Simulation summary

## orthorhombic Ba2Ga3Ge [#69]
r2SCAN results
distance to the convex hull: 0.0 meV atom⁻¹
cohesive energy Ec: 3.38 eV atom⁻¹
density of states at the Fermi level: 0.33 per eV per atom
γ_bare: 4.62 mJ/(mol K²)
mass density: 5.44 g/cm³

## cubic FeGa2 [#225]
PBEsol+DMFT results
remark: not the ground state
electronic specific heat coefficient: 13.959 mJ/(mol K²)

## LaCrSeO6 [P-31c]
r2SCAN+U results
lattice vibrational entropy at 50 K: 11.7 J/(mol K)
lattice vibrational entropy at 100 K: 38.7 J/(mol K)
lattice vibrational entropy at 200 K: 99.9 J/(mol K)
lattice vibrational entropy at 298 K: 157.5 J/(mol K)
lattice vibrational entropy at 600 K: 288.9 J/(mol K)
lattice vibrational entropy at 1000 K: 396.9 J/(mol K)

## hexagonal RhGa2Al6 [#189]
r2SCAN results
distance to the convex hull: 54 meV atom⁻¹
cohesive energy Ec: 3.89 eV atom⁻¹
density of states at the Fermi level: 0.23 per eV per atom
γ_bare: 4.86 mJ/(mol K²)
mass density: 4.60 g/cm³

## monoclinic BaPdZn11 [#12]
r2SCAN results
distance to the convex hull: 98 meV atom⁻¹
cohesive energy Ec: 1.90 eV atom⁻¹
density of states at the Fermi level: 0.41 per eV per atom
γ_bare: 12.5 mJ/(mol K²)
mass density: 7.36 g/cm³

## orthorhombic CoAg2Cu2 [#69]
PBEsol+DMFT results
electronic specific heat coefficient: 71.30 mJ/(mol K²)

## Ag4MnTe4 [I-42m]
r2SCAN+rVV10 results
distance to the convex hull: 108 meV atom⁻¹
cohesive energy Ec: 2.99 eV atom⁻¹
density of states at the Fermi level: 0.53 per eV per atom
γ_bare: 11.25 mJ/(mol K²)
mass density: 6.49 g/cm³
formation energy per atom including spin-orbit coupling: -0.083 eV atom⁻¹

## cubic Y2CuZn [#225]
r2SCAN results
distance to the convex hull: 23 meV atom⁻¹
cohesive energy Ec: 3.69 eV atom⁻¹
density of states at the Fermi level: 0.72 per eV per atom
γ_bare: 6.80 mJ/(mol K²)
mass density: 5.86 g/cm³

## Ni3Al alloyed with Ag at 6 of 15 Ni positions
r2SCAN results
remark: it fails the test of stability
reaction volume change ΔV/V0 (elements → compound): -5.31 %
ΔHf: -0.1769 eV/atom
formation energy relative to competing phases: 0.2011 eV/atom

## Cu2MgCr4S8 [R-3m]
r2SCAN results
lattice vibrational entropy at 50 K: 26 J/(mol K)
lattice vibrational entropy at 100 K: 98 J/(mol K)
lattice vibrational entropy at 200 K: 258 J/(mol K)
lattice vibrational entropy at 298 K: 382 J/(mol K)
lattice vibrational entropy at 600 K: 628 J/(mol K)
lattice vibrational entropy at 1000 K: 816 J/(mol K)

## Pd3In7(s)
r2SCAN results
reaction volume change ΔV/V0 (elements → compound): -6.39 %
ΔHf: -448 kJ/mol
formation energy relative to competing phases: -42 kJ/mol
Young's modulus: 122 GPa
incompressibility: 87 GPa
shear modulus G: 48 GPa

## cubic Y3Ni4Ga4 [#217]
r2SCAN results
distance to the convex hull: 51 meV atom⁻¹
cohesive energy Ec: 4.44 eV atom⁻¹
density of states at the Fermi level: 0.52 per eV per atom
γ_bare: 13.5 mJ/(mol K²)
mass density: 6.75 g/cm³